Rb2YScTe4 [P2/m, #10], Sc-site Mg, in the growth that favours it most
functional: r2SCAN+rVV10 with HSE06 band edges
formation energy ΔE_f with the Fermi level at the center of the bandgap: 0.16 eV

SrZn2As2 [P-3m1, #164], antisite As on the Zn sublattice, in the growth that favours it most
functional: r2SCAN with HSE06 band edges
remark: further charges may be stable
formation energy ΔE_f with the Fermi level at the center of the bandgap: 1.84 eV

CsHoCdTe3 [Cmcm, #63], Te-site N, site 8f at 0 0.38 0.54, in the growth that favours it most
functional: r2SCAN+rVV10 with HSE06 band edges
formation energy ΔE_f with the Fermi level at the center of the bandgap: 1.80 eV

CuIn3P2Te2 [P-4m2, #115], Cu-site Mg, in the growth that favours it most
functional: r2SCAN+rVV10 with HSE06 band edges
formation energy ΔE_f with the Fermi level at the center of the bandgap: 0.32 eV

Ag2Ga2TeS3 [C2, #5], H in an interstitial position, in the growth that favours it most
functional: r2SCAN with HSE06 band edges
formation energy ΔE_f with the Fermi level at the center of the bandgap: 1.33 eV

TeSeO4 [Cc, #9], O-site Cl, site 4a at 0.5 0.25 0.82, in the growth that favours it most
functional: r2SCAN with HSE06 band edges
formation energy ΔE_f with the Fermi level at the center of the bandgap: 1.72 eV

low quartz (SiO2), H in an interstitial position, in the growth that favours it most
functional: r2SCAN with HSE06 band edges
formation energy ΔE_f with the Fermi level at the center of the bandgap: 1.94 eV

Cu2CdGeTeSe3 [Cm], N on Te's site, in the growth that favours it most
functional: r2SCAN+rVV10 with HSE06 band edges
formation energy ΔE_f with the Fermi level at the center of the bandgap: 2.57 eV